DFT results

Eu3SbO6 in R-3 by r2SCAN -> volume of the unit cell (hexagonal axes) 940.2 Å³, number of atoms in the cell 60
calcite-type MgCO3 by r²SCAN+U -> conventional cell volume (hexagonal axes) 278.4 Å³, number of atoms in the cell 30
IrCuO4 in Cmmm by r2SCAN -> cell volume (Z = 2) 122.8 Å³
NbOsK2O6 in P63mc by r2SCAN -> volume of the unit cell (Z = 2) 278.8 Å³
MgSiCSe in R3m by MACE-MPA-0 (machine-learned potential) -> cell volume (hexagonal axes) 225.8 Å³, number of formula units Z 3, volume per atom 18.81 Å³
V4CaO9 in P4/n by HSE06 -> cell volume V 352.8 Å³, number of formula units Z 2
InBi3S6 in R3m by rVV10 -> unit cell volume (hexagonal axes) 776.5 Å³, number of atoms in the cell 30
Cd3B2O6 in Pnnm by r2SCAN -> cell volume V 259.4 Å³, number of atoms in the cell 22
ordered Hg0.5Mg0.5S0.75Te0.25 in Cm by PET-OMAD-S (machine-learned potential) -> unit cell volume (16 atoms) 418.3 Å³
Hg4CdTe5 in Imm2 by r2SCAN -> unit cell volume 709.1 Å³, number of formula units Z 2, volume per atom 35.46 Å³
ScPd5As in P4/mmm by r²SCAN+D3(BJ) -> conventional cell volume (7 atoms) 110.1 Å³
hexagonal La2O3 in P-3m1 by PET-OMat-S (machine-learned potential) -> unit cell volume 82.95 Å³, number of formula units Z 1
Ge2ZrNbO6 in Pmm2 by PBEsol -> unit cell volume (Z = 1) 134.3 Å³
Al3La in R-3m by r2SCAN -> volume of the conventional unit cell (hexagonal axes) 801.5 Å³, number of atoms in the cell 36, volume per atom 22.26 Å³
NiGe2 in Pnnm by HSE06 -> volume of the unit cell 91.24 Å³, number of atoms in the cell 6
Ca2Ni3As in R-3m by r2SCAN -> cell volume V (hexagonal axes) 284.5 Å³, number of atoms in the cell 18